DFT results

| formula | symmetry | case | method | volume at 300 K by SCPH in a learned potential [Å³ per atom] | vibrational entropy at 300 K by SCPH in a learned potential [J/(mol K)] |
|---|---|---|---|---|---|
| Cs4Cu2Cd5S8 | C2 | temperature: 300 | PET-MAD, anharmonic (SCPH), at 300 K, on a structure that the potential relaxed and DFT didn't | 28.96 | 806 |
| Sn4MgTe5 | I4/m, no. 87 | temperature: 300 | PET-OMAD, anharmonic (SCPH), at 300 K, on a structure that the potential relaxed and DFT didn't | 30.55 | 483 |
| Hg2AgBSe4 | I-4, no. 82 | temperature: 300 | PET-OMAD, anharmonic (SCPH), at 300 K, on a structure that the potential relaxed and DFT didn't | 23.63 | 328.8 |
| Cd2SbAs2Cl | C2/c | temperature: 300 | PET-OMAD, anharmonic (SCPH), at 300 K, on a structure that the potential relaxed and DFT didn't | 27.57 | 256.2 |